Calculated properties

Boltzmann transport at a constant relaxation time (r²SCAN's bands fitted to HSE06's, with spin-orbit coupling) run on hexagonal lithium peroxide finished: conductivity effective mass m*c at 600 K for a hole concentration of 10²¹ cm⁻³ = 3.43 m_0, thermoelectric power for 10²¹ holes/cm³ at 600 K assuming a constant relaxation time = 253.7 uV/K, n-type PF_best/PF_worst at 600 K and the optimal doping for the best axis = 7.6, p-type power factor anisotropy at 600 K (best-axis peak over worst-axis value at the same doping) = 1.0, Nv*K* at 600 K for an electron density of 10²¹ cm⁻³ = 1.7, p-type Fermi surface complexity factor Nv*K* (10²¹ cm⁻³, 600 K) = 3.3